DFT results

Task: estimate the r2SCAN meta-GGA result for Mo4AlN5 in P3m1, trigonal.
Answer: volume 9.7 Å³ per atom

Q: What does DFT (PBEsol) give for ZnAg3 in I4/mmm, tetragonal?
A: The volume is 16.0 Å³ per atom.

Task: estimate the rMS-RPBEl result for CuNiPdSi in I-4m2, tetragonal.
Answer: volume 12.0 Å³ per atom

Q: What does r2SCAN+rVV10 give for BiSr4S2 in Cmcm, orthorhombic?
A: The volume is 32.9 Å³ per atom.

Q: What does r2SCAN meta-GGA give for Mg2RuAl in P4mm?
A: The volume is 17.1 Å³ per atom.

Task: estimate the DFT (PBEsol) result for CrMgRbCl6 in P312, trigonal (ferromagnetic (10-11) sheets with alternating magnetization).
Answer: volume 27.6 Å³ per atom

Task: estimate the r2SCAN meta-GGA result for TiHf4Sc in Amm2, orthorhombic.
Answer: volume 21.7 Å³ per atom

Task: estimate the PET-MAD-S 1.6+D3(BJ) (machine-learned potential) result for AlGa3P2SbAs in P1, triclinic (at a pressure of 2 GPa).
Answer: volume 22.0 Å³ per atom